Formula & Space group & System & Method & Remark & Result \\
\hline
Ru5Sc6Si & Cmmm & - & DFT-r2SCAN & - & energy below which phonons contribute half of the electrical resistivity at 77 K 14 meV \\
B2BaO3S3Zr & P1 & - & DFT-PBEsol & doubtful & hole conductivity effective mass (directional harmonic mean) 1.132 m_e \\
BiHfSc & I4/mmm & - & DFT-r2SCAN & - & DOS at EF 0.95 per eV per atom \\
AsLi3 & P6_3/mmc & - & HSE06 + SOC & - & intrinsic σ/τ at 600 K 0.00013 ×10¹⁸ per Ω m s; intrinsic σ/τ at 900 K 0.0082 ×10¹⁸ per Ω m s \\
HfO2-BaO-SiO2-Al2O3 glass (molar ratio 46.1:28.3:20.9:4.7) & - & - & r²SCAN+rVV10 & a learned potential made the glass & volumetric mass density 6.24 g/cc \\
TiOF2 & P4/mmm & - & DFT-r2SCAN & - & electric field gradient Vzz at Ti -15.9 ×10²¹ V/m²; EFG asymmetry parameter η at the Ti site 0.00; Ti quadrupolar coupling constant CQ (absolute value) 95.0 MHz; highest Ti NQR frequency 20.3 MHz; electric field gradient Vzz at O -0.75 ×10²¹ V/m²; EFG asymmetry parameter η at the O site 0.00 \\
H2O3Si2 & R-3 & - & DFT-HSE06 & - & calculated energy band gap 8.10 eV \\
CoPt(001)/SrO(100) interface & - & - & r²SCAN+rVV10 & - & minimum interfacial distance 2.28 Å; potential step due to the interface dipole 2.67 eV \\
hexagonal Co(0001) deposited on HgF2(111) & - & - & r²SCAN+rVV10 with HSE06 band edges & this method failed a lab check: a barrier's change between two metals on one substrate & n-type Schottky barrier height -0.0484 eV; p-type Schottky barrier height 2.53 eV \\
CuIn4 & P4/mmm & - & DFT-r2SCAN & - & formation energy per atom -0.02 eV/atom \\
At6Cs2NaPu & Fm-3m & - & DFT-HSE06 & - & calculated smallest direct gap 2.63 eV \\
Fe2MoPt4W & P4/mmm & (2,2) superlattice & DFT-HSE06 & - & net magnetization 0.91 μB/atom \\